Simulation summary

## Ta3Ru (Fm-3m), (331) surface
r2SCAN results
surface energy: 2.99 J/m2

## rhombohedral LaThC (lanthanum thorium carbide) (R3̄m)
r2SCAN+rVV10 results
density: 8.12 g/cm³
cohesive energy: 6.34 eV/atom

## monoclinic HfZrSeS₅ (Pm)
HSE06 results
theoretical band gap: 1.79 eV

## orthorhombic CaLaFe₂O₆ (calcium lanthanum iron oxide) (Pmn2₁)
r2SCAN+U results
states at the Fermi level: 0.12 per eV per atom